Q: What does SevenNet-l3i5 (machine-learned potential) give for CaOSrTe [P6$_3$mc]?
A: The shear modulus (Hill average) is 14.68 GPa, the Young's modulus (Hill average) is 39.36 GPa, the elastic constant C11 is 55.26 GPa, the elastic constant C12 is 32.18 GPa, the elastic constant C13 is 32.36 GPa and the elastic constant C33 is 67.84 GPa.

Q: What does r²SCAN give for AlCuF$_6$Fr [Imma]?
A: The electron effective mass is 21.00 electron masses.

Q: What does r²SCAN+rVV10 give for Sn$_2$Te$_3$ [Pnma]?
A: The formation energy is -0.2 eV per atom.

Task: estimate the HSE06 result for a $\mathrm{Cl_{O}}$ center in Cu$_2$O$_7$Sr$_4$ [P2$_1$/c] (site 4e at 0.31 0.73 0.19) (remark: further charges may be stable).
Answer: transition level above valence band (+1/0) 1.01 eV and transition level below conduction band (+1/0) 1.16 eV